Calculated properties

We ran r2SCAN+rVV10 on tetragonal VTaAg6Se8 [P-4m2] and found that its E_above_hull is 44 meV per atom, its energy of cohesion is 3.75 eV atom⁻¹, its ρ_calc is 5.48 g/cc and its formation energy with SOC is -0.377 eV atom⁻¹. When trigonal PuScCaO6 [P-31c] is calculated with r²SCAN, the E_above_hull is 44 meV per atom, the energy of cohesion is 5.95 eV atom⁻¹, the ρ_calc is 5.61 g/cc and the formation energy with SOC is -3.093 eV atom⁻¹. We ran r²SCAN on orthorhombic PbZn2Cs4Ge [Amm2] and found that its E_above_hull is 0.0 meV per atom, its energy of cohesion is 1.76 eV atom⁻¹, its ρ_calc is 4.67 g/cc and its formation energy with SOC is -0.218 eV atom⁻¹. We ran r2SCAN+rVV10 on Rb2ThBr2Cl4 [I4/mmm] and found that its E_above_hull is 55 meV per atom, its energy of cohesion is 4.12 eV atom⁻¹, its ρ_calc is 3.91 g/cc and its formation energy with SOC is -2.316 eV atom⁻¹. When monoclinic NpCr2Li3S6 [C2/m] is calculated with r²SCAN, the E_above_hull is 52 meV per atom, the energy of cohesion is 4.27 eV atom⁻¹, the ρ_calc is 4.35 g/cc and the formation energy with SOC is -1.445 eV atom⁻¹. We ran r2SCAN+U on triclinic Ni3K4O6 [P1] and found that its E_above_hull is 1 meV per atom and its ρ_calc is 3.37 g/cc. When orthorhombic Bi3LiO4I2 [Amm2] is calculated with r²SCAN, the E_above_hull is 0.0 meV per atom, the energy of cohesion is 3.55 eV atom⁻¹, the ρ_calc is 7.51 g/cc and the formation energy with SOC is -1.179 eV atom⁻¹. When orthorhombic KMg4P3O12 [Pnnm] is calculated with r²SCAN, the E_above_hull is 0.0 meV per atom, the energy of cohesion is 5.41 eV atom⁻¹ and the ρ_calc is 2.90 g/cc. In the lab, KMg4P3O12 (Pnnm) shows a density of 2.898 g/cm³ (orthorhombic, X-ray density).